Calculated properties

Task: estimate the DFT-r2SCAN result for the (0001) face of Mn₆Fe₇ (R3̄m).
Answer: energy of oxygen adsorption with the regularized-restored SCAN (r²SCAN) functional -1.22 eV

Q: What does DFT-r2SCAN give for the (0001) face of CoPd (P3̄m1) (slab: large)?
A: The energy of oxygen adsorption with the regularized-restored SCAN (r²SCAN) functional is 2.47 eV.